Computed values

Compound	Space group	Functional	Remark	Result
Al<sub>2</sub>Co<sub>2</sub>S<sub>3</sub>Se<sub>2</sub>	C2	r²SCAN	-	unit cell volume (18 atoms) 382.9 Å³; volume per atom 21.27 Å³
BrI<sub>5</sub>LiNa<sub>2</sub>Y	P1	r2SCAN+D3(BJ)-ATM	-	volume of the conventional unit cell (10 atoms) 357.6 Å³; volume per atom 35.76 Å³
TiMo5NiPt	Pmm2	SevenNet-0 (machine-learned potential)	-	cell volume 123.6 Å³; number of formula units Z 1
Fe-Zn-Cd compound Fe<sub>3</sub>ZnCd<sub>2</sub>	P4/mmm	r²SCAN	-	cell volume 89.36 Å³; number of formula units Z 1
barium magnesium iridium oxide BaMgIrO<sub>4</sub>	I4mm	GGA-PBEsol	-	volume of the conventional unit cell 183.8 Å³; number of formula units Z 2; volume per atom 13.13 Å³
Ta-Nb-V-W compound TaNbVW	F-43m	r2SCAN+SOC	-	conventional cell volume 261.3 Å³; number of atoms in the cell 16; volume per atom 16.33 Å³
hafnium chromium boride HfCrB<sub>4</sub>	Cmmm	GGA-PBE	-	cell volume V (Z = 4) 214.1 Å³
Sc-Co-Al compound ScCo<sub>2</sub>Al	Fm-3m	r²SCAN	-	volume of the unit cell (Z = 4) 210.2 Å³; volume per atom 13.14 Å³
lanthanum tantalum oxide LaTaO<sub>4</sub>	C2/m	r2SCAN+D3(BJ)-ATM	-	volume of the conventional unit cell 398.9 Å³; number of formula units Z 4
Ag-Zn compound AgZn<sub>4</sub>	I4/mmm	r²SCAN	-	volume of the unit cell 147.9 Å³; number of formula units Z 2
cubic ScKrF₃	Pm3̄m, #221	rev-vdW-DF2	-	unit cell volume 73.95 Å³; number of atoms in the cell 5
Ti-In-Bi compound Ti<sub>6</sub>InBi	Pm-3	GGA-PBE	-	volume of the unit cell (Z = 1) 147.7 Å³
GeN<sub>2</sub>OSi	P2<sub>1</sub>	GGA-PBEsol	-	conventional cell volume 129.0 Å³; number of formula units Z 2
Cu2Ga2SeS3	C2	r²SCAN	-	unit cell volume 309.4 Å³; number of formula units Z 2; volume per atom 19.34 Å³
SnSi4C5	P3m1	r²SCAN	-	unit cell volume (10 atoms) 114.2 Å³
2H-NbSe2	P63/mmc	GFN1-xTB (tight binding)	doubtful: a label or description may not fit the structure that was computed	volume of the unit cell (Z = 2) 106.8 Å³; volume per atom 17.80 Å³